1. Ga2AlAsSe3 (space group Cm): r²SCAN+rVV10 calculated band gap 0.86 eV